Computed values

According to r²SCAN+U, O5UV (Pbcm) (T = 300 K) has a lattice thermal conductivity (a) of 9.3 W/(m K), a lattice thermal conductivity (b) of 3.3 W/(m K) and a lattice thermal conductivity (c) of 6.5 W/(m K).
According to DFT (r2SCAN), MgP2 (Pna2_1) (T = 300 K) has a lattice thermal conductivity (a) of 11 W/(m K), a lattice thermal conductivity (b) of 12 W/(m K) and a lattice thermal conductivity (c) of 15 W/(m K).
At the r²SCAN+rVV10 level, NNaSn (P6_3mc) (T = 600 K) shows a lattice thermal conductivity of 6.9 W/(m K), an isotopically pure lattice thermal conductivity of 7.2 W/(m K), a lattice thermal conductivity in 100 nm grains of 5.4 W/(m K), a lattice thermal diffusivity of 3.0 mm²/s, an isochoric heat capacity of 2.31 MJ/(m³ K) and a heat capacity weighted anharmonic linewidth percent of frequency of 3.0.
According to r²SCAN+U, CaMg30VO32 (P4/mmm) (at 300 K) has a lattice thermal conductivity of 30 W/(m K), an isotopically pure lattice thermal conductivity of 31 W/(m K), a lattice thermal conductivity in 100 nm grains of 13 W/(m K), a lattice thermal diffusivity of 9.1 mm²/s, an isochoric heat capacity of 3.25 MJ/(m³ K) and a heat capacity weighted anharmonic linewidth percent of frequency of 0.81.